Computed values

## rock-salt tantalum monoxide, in the unit cell of TaC
DFT (r2SCAN) results
average distance from each atom to its closest neighbor: 2.231 Å
average of the 6 shortest interatomic distances from the O site: 2.231 Å

## RbSeO4F (P-1), on the lattice of RbSO4F
DFT (PBEsol) results
average distance from each atom to its closest neighbor: 1.753 Å
average of the 3 shortest interatomic distances from the Se site: 1.635 Å

## IGZO (R3m), (11-20) face, 6.6 Å thick film
DFT (r2SCAN) results
average distance from each atom to its closest neighbor: 1.937 Å
extent of the slab's atomic coordinates along the surface normal: 5.213 Å
smallest interatomic separation: 1.851 Å

## zinc indate, nanosheet
DFT (PBEsol) results
average distance from each atom to its closest neighbor: 2.040 Å
z_max − z_min of the atomic positions: 7.198 Å
length of lattice vector a: 3.352 Å
average O-site bond length (first coordination sphere): 2.053 Å